At the r2SCAN+rVV10 level, Ca₃As₂ (calcium arsenide) [P-3m1] shows a computed band-gap energy of 1.47 eV.
According to DFT (r2SCAN), SrAg₂GaF₈ [P2/m] has an E_above_hull of 64 meV per atom, a cohesive energy per atom of 3.97 eV atom⁻¹ and a calculated density of 5.13 g/cm^3.